According to r²SCAN, Ca4Al3Si [Pmm2] has a conventional cell volume (8 atoms) of 218.2 Å³ and a volume per atom of 27.27 Å³.